First-principles data

- Sc2ZrC2Bi2 [R-3m]: r²SCAN+D4 unit cell volume (hexagonal axes, 21 atoms) 417.7 Å³, volume per atom 19.89 Å³
- Ag2 Au1 Cu1 In1 [R3m]: PBEsol unit cell volume (hexagonal axes) 253.6 Å³, number of formula units Z 3, volume per atom 16.91 Å³
- O1 Sr2 Te1 [R-3m]: PET-MAD-S 1.6 (machine-learned potential) unit cell volume (hexagonal axes, Z = 3) 311.3 Å³
- 10H-ZnS [P63mc]: PBEsol unit cell volume (Z = 10) 383.9 Å³
- LuGa2AlO6 [Cm]: MACE-MPA-0+D3(BJ) (machine-learned potential) unit cell volume 233.7 Å³, number of atoms in the cell 20
- As2 Be2 Mg1 [P-3m1]: HSE06+D3 unit cell volume (Z = 1) 75.10 Å³, volume per atom 15.02 Å³
- C15 ZrV2 [Fd-3m]: r²SCAN+rVV10 unit cell volume 391.5 Å³, number of formula units Z 8
- Bi2Te [P-3m1]: vdW-DF-cx unit cell volume 413.3 Å³, number of formula units Z 4